Computed values

Calculations on trigonal Li2MgHf6Zr3N12 in P-3m1, #164 with r²SCAN yield a transparency bandwidth above the lowest plasmon energy of 0.32 eV, a width of the hyperbolic energy window of 0.00 eV, a chroma C* of 26, a perceptual lightness L* of 37, a color coordinate a* of 24 and a CIELAB b* of -10.